Simulation summary

Task: estimate the r²SCAN result for ordered MnCo2Ga0.5Al0.5 [P4/mmm, no. 123].
Answer: ε2^inter(3 eV) 33 and ε2^inter(5 eV) 6.6

Q: What does r²SCAN give for Ti2Ni2Rh [P4/mbm] (remark: metallic, and in good metals electrons carry most of the heat)?
A: The Pugh's ratio B/G is 3.12, the longitudinal acoustic velocity is 5.94 km/s, the transverse elastic wave velocity vt is 2.81 km/s, the average sound velocity is 3.16 km/s, the Debye temp. is 398 K and the amorphous limit of the lattice thermal conductivity is 1.1 W/(m·K).